r²SCAN with the gap of G₀W₀@r²SCAN, with independent particles predicts that monoclinic Rb3Y2ScSe3S3 (C2/m) (gap: G0W0, wavelength: 193, period: 100, width: 30, height: 150) has a film's refractive index n at 193 nm of 2.24 and a film's extinction coefficient k at 193 nm of 0.94.